DFT results

Formula, Space group, Theory, Result
LaScPd4, Cmcm, DFT (r2SCAN), partial DOS of La 5d states at E_F per eV and La atom 0.54; partial DOS of La 4f states at E_F per eV and La atom 0.071; partial DOS of Sc 3d states at E_F per eV and Sc atom 0.43; partial DOS of Pd 4d states at E_F per eV and Pd atom 0.075
La3Ni4Ga2, C2/m, DFT (r2SCAN), partial DOS of La 5d states at E_F per eV and La atom 0.86; partial DOS of La 4f states at E_F per eV and La atom 0.078; partial DOS of Ni 3d states at E_F per eV and Ni atom 0.60; partial DOS of Ga 4s states at E_F per eV and Ga atom 0.033; partial DOS of Ga 4p states at E_F per eV and Ga atom 0.56
LaRuPd2Ga4, R-3m, DFT (r2SCAN), partial DOS of La 5d states at E_F per eV and La atom 0.56; partial DOS of La 4f states at E_F per eV and La atom 0.16; partial DOS of Ru 4d states at E_F per eV and Ru atom 0.78; partial DOS of Pd 4d states at E_F per eV and Pd atom 0.23; partial DOS of Ga 4s states at E_F per eV and Ga atom 0.042; partial DOS of Ga 4p states at E_F per eV and Ga atom 0.27
Ti3GaCN, P-3m1, DFT (r2SCAN), partial DOS of Ti 3d states at E_F per eV and Ti atom 0.74; partial DOS of Ga 4s states at E_F per eV and Ga atom 0.015; partial DOS of Ga 4p states at E_F per eV and Ga atom 0.15; partial DOS of C 2p states at E_F per eV and C atom 0.037; partial DOS of N 2p states at E_F per eV and N atom 0.091
Sr4Se3, R-3m, r2SCAN+rVV10, partial DOS of Sr 4d states at E_F per eV and Sr atom 0.30; partial DOS of Se 4p states at E_F per eV and Se atom 0.006
YCu3Si2, C2/m, DFT (r2SCAN), partial DOS of Y 4d states at E_F per eV and Y atom 0.39; partial DOS of Cu 3d states at E_F per eV and Cu atom 0.096; partial DOS of Si 3p states at E_F per eV and Si atom 0.30
theta-CuGa2, P4/mmm, DFT (r2SCAN), partial DOS of Cu 3d states at E_F per eV and Cu atom 0.085; partial DOS of Ga 4s states at E_F per eV and Ga atom 0.060; partial DOS of Ga 4p states at E_F per eV and Ga atom 0.22
Ba2Zn6Sn3, P-62m, DFT (r2SCAN), partial DOS of Ba 5d states at E_F per eV and Ba atom 0.57; partial DOS of Zn 3d states at E_F per eV and Zn atom 0.004; partial DOS of Sn 5s states at E_F per eV and Sn atom 0.008; partial DOS of Sn 5p states at E_F per eV and Sn atom 0.16
Ca2Cu4GaGe3, P-4m2, DFT (r2SCAN), partial DOS of Ca 3d states at E_F per eV and Ca atom 0.32; partial DOS of Cu 3d states at E_F per eV and Cu atom 0.14; partial DOS of Ga 4s states at E_F per eV and Ga atom 0.084; partial DOS of Ga 4p states at E_F per eV and Ga atom 0.38; partial DOS of Ge 4s states at E_F per eV and Ge atom 0.041; partial DOS of Ge 4p states at E_F per eV and Ge atom 0.52
YbCo3, R-3m, DFT (r2SCAN), partial DOS of Yb 5d states at E_F per eV and Yb atom 0.30; partial DOS of Yb 4f states at E_F per eV and Yb atom 1.39; partial DOS of Co 3d states at E_F per eV and Co atom 0.68
HfZr2Sn, P4/mmm, DFT (r2SCAN), partial DOS of Hf 5d states at E_F per eV and Hf atom 0.69; partial DOS of Zr 4d states at E_F per eV and Zr atom 1.09; partial DOS of Sn 5s states at E_F per eV and Sn atom 0.017; partial DOS of Sn 5p states at E_F per eV and Sn atom 0.35
MgPdAuGa, Pmmm, DFT (r2SCAN), partial DOS of Pd 4d states at E_F per eV and Pd atom 0.19; partial DOS of Au 5d states at E_F per eV and Au atom 0.077; partial DOS of Ga 4s states at E_F per eV and Ga atom 0.10; partial DOS of Ga 4p states at E_F per eV and Ga atom 0.40
Ti2NbAuN, P4/mmm, DFT (r2SCAN), partial DOS of Ti 3d states at E_F per eV and Ti atom 0.65; partial DOS of Nb 4d states at E_F per eV and Nb atom 0.77; partial DOS of Au 5d states at E_F per eV and Au atom 0.12; partial DOS of N 2p states at E_F per eV and N atom 0.034
CrNiPt, Imm2, DFT (r2SCAN), partial DOS of Cr 3d states at E_F per eV and Cr atom 0.89; partial DOS of Ni 3d states at E_F per eV and Ni atom 1.11; partial DOS of Pt 5d states at E_F per eV and Pt atom 0.47
NaAuTe, P63/mmc, r2SCAN+rVV10, partial DOS of Au 5d states at E_F per eV and Au atom 0.022; partial DOS of Te 5s states at E_F per eV and Te atom 0.00; partial DOS of Te 5p states at E_F per eV and Te atom 0.057
HfNiC, P-62m, DFT (r2SCAN), partial DOS of Hf 5d states at E_F per eV and Hf atom 0.13; partial DOS of Ni 3d states at E_F per eV and Ni atom 0.15; partial DOS of C 2p states at E_F per eV and C atom 0.069